Calculated properties

1. NaYS2 (R-3m), at 300 K: r2SCAN median heat-carrier speed in the least thermally conductive direction 1.9 km/s, median τ of heat-carrying phonons along the direction of lowest κ 12 ps
2. LiNb10O18 (P21/c): r2SCAN second-order elastic constant C46 23.5 GPa
3. tetragonal Ti₂MnPt (P4/mmm): r2SCAN magnitude of the Mn quadrupole coupling constant 12.0 MHz, Mn NQR frequency ν_NQR (highest line) 3.59 MHz
4. triclinic Li₁₁Nb₁₂O₃₆ (P1), (10-4)-oriented surface: r2SCAN surface energy 0.8 J/m^2
5. Co3MoN4 (I-42m): r2SCAN+DMFT at 600 K with a fixed double counting relative DMFT spectral weight of the magnetic ions at the poorer gap edge (taken as 0 for no gap or a gap set by a wide band) 0.00 %
6. triclinic Al₈Ta₆O₂₇F (P1): r2SCAN E_hull 41 meV per atom, atomisation energy per atom 6.83 eV per atom, crystal density 6.81 g cm⁻³, DFT+SOC formation energy -3.159 eV per atom, cohesive energy with SOC 6.76 eV per atom
7. tetragonal AgGaSnSe₄ (I-4): r2SCAN crystal density 5.27 g cm⁻³, decomposition energy (negative if stable) 3 meV per atom, atomisation energy per atom 3.21 eV per atom; vs expt.: AgGaSnSe4 (tetragonal): density 5.419 g/cm³ (calculated from X-ray cell)
8. trigonal Sc₉Sn₃N₂ (P-3m1): r2SCAN Sc 3d projected DOS at the Fermi level (states/eV per Sc atom) 0.88, Sn 5s projected DOS at the Fermi level (states/eV per Sn atom) 0.004, Sn 5p projected DOS at the Fermi level (states/eV per Sn atom) 0.087, N 2p projected DOS at the Fermi level (states/eV per N atom) 0.043
9. trigonal Ni₂Ag₂In₅Bi (P3m1), (11-20)-oriented surface, 4.5 Å film: r2SCAN nearest-neighbor distance averaged over all atoms 2.654 angstrom, film thickness measured between the outermost atomic centers 3.759 angstrom, minimum nearest-neighbour distance 2.534 angstrom
10. orthorhombic Ta₃Ru (Cmcm): r2SCAN DOS at EF 0.46 per eV per atom
11. tetragonal Mg₆PdCu (I4/mmm): r2SCAN principal EFG component Vzz at the Pd site 0.80 ×10²¹ V/m², η of the EFG at Pd 0.00, magnitude of the Pd quadrupole coupling constant 12.8 MHz, Pd NQR frequency ν_NQR (highest line) 3.84 MHz, principal EFG component Vzz at the Cu site 1.29 ×10²¹ V/m², η of the EFG at Cu 0.00
12. tetragonal Hf₂MoAl (P4/mmm): r2SCAN dNN(Hf–Al) 2.89 angstrom, dNN(Hf–Mo) 2.89 angstrom
13. tetragonal V₄WMo₄ (I4/mmm): r2SCAN vanadium 3d occupation number per atom 3.9, occupied V 3d band centre relative to EF -1.57 eV, tungsten 5d occupation number per atom 5.1, occupied W 5d band centre relative to EF -2.18 eV, molybdenum 4d occupation number per atom 5.3, occupied Mo 4d band centre relative to EF -2.40 eV
14. cubic LiMg₂Ag (Fm-3m): r2SCAN silver 4d occupation number per atom 9.9, occupied Ag 4d band centre relative to EF -5.25 eV
15. monoclinic Zr₂NiP (P2₁/m): r2SCAN ⟨ε2^inter⟩ (800–2500 nm) 33
16. R-3m Ca2Pt3O8(0001) on 4H SiC(0001)A: r2SCAN+rVV10 ideal work of separation 3.79 J/m^2, smallest cross-interface atomic separation 1.65 angstrom, interface dipole Δ -1.99 eV
17. tetragonal Sc₄MgZn₅ (P4/mmm): r2SCAN bulk modulus K 76 GPa
18. tetragonal BaTiO3 (P4mm), interstitial H: DD-RSH-CAM (remark: By its imaginary polar vibration the perfect crystal would distort at 0 K, and these numbers are for the undistorted form) ZPL energy for hole capture by the 0 charge state 3.44 eV, reorganization energy for hole capture by the q = 0 defect 0.97 eV, FWHM at room temperature of the luminescence from hole capture by a centre of charge 0 0.71 eV
19. Ti3.5V0.5O7 (P1), random alloy: r2SCAN+U formation energy -3.2 eV per atom
20. cubic La₂AgZn (Fm-3m): r2SCAN modulus of rigidity 18.1 GPa, modulus of elasticity 48.7 GPa, Poisson's ratio σ 0.34, crystal density 6.86 g cm⁻³, bulk modulus under hydrostatic loading 52.0 GPa, universal anisotropy index A^U 1.4
21. tetragonal SrCa₂GeN (P4/mmm): r2SCAN second-order elastic constant C11 104 GPa, second-order elastic constant C12 47.0 GPa, second-order elastic constant C13 22.1 GPa, second-order elastic constant C33 103 GPa, second-order elastic constant C44 36.9 GPa, second-order elastic constant C66 47.9 GPa
22. amorphous Al0.5Ti0.5O1.5N0.17 on monolayer WSe2: dielectric-dependent PBE0 (remark: a learned potential made the glass; this method failed its lab check) calculated electronic band gap of the insulating layer 4.870 eV
23. tetragonal BaPdAuGe₂ (P4/nmm): r2SCAN lightness in the CIE L*a*b* color space 81, a* -3, CIELAB b* 13, chroma (C*ab) 13
24. monoclinic Hf₃O₃N₂ (Cm), at 300 K: r2SCAN phonon frequency below which 50% of the heat is carried 55 1/cm, phonon frequency below which 90% of the heat is carried 150 1/cm
25. monoclinic MoGeAs (C2/m): r2SCAN nearest-neighbour spacing d(As–As) 2.44 angstrom, dNN(Mo–As) 2.54 angstrom, dNN(Mo–Ge) 2.68 angstrom
26. tetragonal Ni₅Ag (P4/mmm): LDA net magnetic moment μ 0.4 μ_B/atom
27. monoclinic GeTe₃ (P2₁/m): rev-vdW-DF2 calculated Eg 0.0 eV
28. monoclinic Na₂NbF₇ (C2/c): r2SCAN E_hull 4 meV per atom, atomisation energy per atom 4.77 eV per atom, crystal density 3.47 g cm⁻³
29. triclinic C₁₂H₉BrClN₃O₄ (P-1): r2SCAN+rVV10 nitrogen 2p occupation number per atom 3.2, barycentre of the filled part of the N 2p band referenced to the valence band edge Ev -6.44 eV, bromine 4p occupation number per atom 5.0, barycentre of the filled part of the Br 4p band referenced to the valence band edge Ev -2.49 eV, chlorine 3p occupation number per atom 5.1, barycentre of the filled part of the Cl 3p band referenced to the valence band edge Ev -3.20 eV
30. Cs2CeBi2S6 (C2/m): r2SCAN+rVV10 calculated Eg^dir 1.02 eV, calculated band gap including spin-orbit coupling 0.93 eV
31. tetragonal ZrTi₂Al₂ (P4/mbm): r2SCAN bulk modulus K 107 GPa
32. hexagonal NbIrGa (P-6m2): r2SCAN volume per atom 15 Å³/atom